Crystal; Symmetry; System; Theory; Result
monoclinic Ba₆IrSb₂; P2₁/c; -; r2SCAN+rVV10; net spin magnetic moment including spin–orbit interaction 0.96 μB per formula unit
LaCo2In; Pmma; -; r2SCAN; calculated bandgap 0.0 eV
rhombohedral MgPbSSe; R3m; -2.4% [0001] uniaxial strain; LDA; "ΔE vs. the undeformed cell 3.080 meV/atom; axial stress under uniaxial loading (tensile positive) -1.805 GPa"
cubic NbFe₂; Fd3̄m; -; r2SCAN+SOC; magnetic moment 1.5 μ_B/atom